Simulation summary

orthorhombic Mo3 Nb1 Ta1 W1 [Cmm2] | DFT-r2SCAN | density 12.60 g/cm³ | mean distance to the nearest neighbour 2.741 Å | lattice constant a 3.200 Å | lattice constant b 4.556 Å | lattice constant c 13.48 Å | mean distance from the W site to its 14 nearest neighbours 2.927 Å